{"formula": "Sc4MgAg3", "sg": "Pmmm", "xc": "r²SCAN", "volume per atom [Å^3/atom]": 21}
{"formula": "TiBaP2O8", "sg": "P-3m1", "xc": "GGA-PBEsol", "elastic modulus C33 [GPa]": 84.17, "elastic modulus C44 [GPa]": 40.90, "polycrystalline Poisson's ratio ν (Hill average)": 0.274, "polycrystalline longitudinal elastic wave velocity vl [km s⁻¹]": 5.979, "transverse sound velocity vt of the polycrystalline aggregate [km s⁻¹]": 3.338, "Debye temperature from elastic constants [K]": 459.4}